DFT results

Within r2SCAN, Pd6Al2Ge (P42/mnm) is found to have a V/N of 14.5 A^3/atom. CsKS (P4/nmm) was studied in PET-OMAD-S (machine-learned potential), where its V/N equals 34.6 A^3/atom. Within r2SCAN, BaPtSi3 (I4mm) is found to have a V/N of 19.7 A^3/atom. Within MACE-MPA-0 (machine-learned potential), Ag2HgPbS2TeSe (P1) is found to have a V/N of 29.3 A^3/atom. Mg4Se3S (R3m) was studied in HSE06, where its V/N equals 25.5 A^3/atom. Hf3TaPd2Sb6 (Fmm2) was studied in r2SCAN+SOC, where its V/N equals 21.7 A^3/atom. YRhSe (F-43m) was studied in r2SCAN, where its V/N equals 20.7 A^3/atom. Sn3CGe2 (P-4m2) was studied in PET-OMAD-S (machine-learned potential), where its V/N equals 23.7 A^3/atom.